Computed values

Within r2SCAN+U, FeHf(SO4)3 (Cc) is found to have a volume of 14.7 Å³ per atom.